formula  symmetry  functional  remark  result
Zn6Al10B  P-3m1  r²SCAN  -  unit cell volume (Z = 2) 503.9 Å³
orthorhombic BaO<sub>6</sub>SnSrTi  Pmm2  r2SCAN+rVV10  -  cell volume (10 atoms) 130.1 Å³
triclinic C<sub>20</sub>H<sub>46</sub>N<sub>2</sub>O<sub>2</sub>Zn<sub>2</sub>  P-1  rVV10  doubtful: the cell isn't fully relaxed  conventional cell volume 584.0 Å³; number of formula units Z 1; volume per atom 8.111 Å³
Ba5LiZn4  P4/mmm  WC  -  volume of the conventional unit cell (10 atoms) 312.1 Å³; volume per atom 31.21 Å³
rhombohedral B<sub>3</sub>Ca<sub>3</sub>LiMgN<sub>6</sub>  R-3m  PET-OMat-S (machine-learned potential)  -  volume of the unit cell (hexagonal axes) 514.7 Å³; number of atoms in the cell 42; volume per atom 12.25 Å³
cubic Ga<sub>3</sub>Mg  Pm-3m  PET-OMAD-S (machine-learned potential)  -  volume of the conventional unit cell 70.87 Å³; number of formula units Z 1
hexagonal As<sub>4</sub>CsIO<sub>6</sub>  P6/mmm  vdW-DF3-opt2  -  volume of the unit cell (12 atoms) 238.1 Å³
orthorhombic Cs<sub>4</sub>PbSnZn<sub>2</sub>  Amm2  r²SCAN  -  unit cell volume (16 atoms) 715.4 Å³; volume per atom 44.71 Å³